Calculated properties

| Compound | Space group | Functional | Result | expt. |
|---|---|---|---|---|
| MgPd8Au2 | C2/m | r²SCAN | magnetisation 0.064 T; spin polarisation at Fermi level -29 % | - |
| trigonal TlAgPuBr6 | P-31c, trigonal | r2SCAN+U | magnetisation 0.14 T | - |
| CsRb2NpF8 | I-4m2 | r2SCAN+U | magnetisation 0.096 T | - |
| NiO | Fm-3m | r2SCAN+U | magnetisation 0.00 T; lead of parallel spins over the best other order -110 meV per magnetic atom | - |
| rhombohedral MnWF6 | R-3, rhombohedral | r2SCAN+U | magnetisation 0.30 T | - |
| monoclinic Na5Co3F14 | P21/c, monoclinic | r2SCAN+U | magnetisation 0.17 T | Na5Co3F14 (phase not stated): saturation moment per atom = 0.141 μB (powder, extrapolated to 0 K) |
| monoclinic Cr2SnGeO8 | C2/m, monoclinic | r2SCAN+U | magnetisation 0.38 T | - |
| cubic ScTiAl4 | F-43m, cubic | r²SCAN | magnetisation 0.10 T; spin polarisation at Fermi level -33 % | - |
| cubic BaAg4Cu3F12 | Im-3, cubic | r²SCAN | magnetisation 0.12 T | - |
| trigonal YGaNpO6 | P-31c, trigonal | r²SCAN | magnetisation 0.099 T | - |
| rhombohedral SrIr2Zn | R-3m, rhombohedral | r²SCAN | magnetisation 0.024 T; spin polarisation at Fermi level -24 % | - |
| tetragonal LiMgPdF6 | P42nm, tetragonal | r²SCAN | magnetisation 0.12 T | - |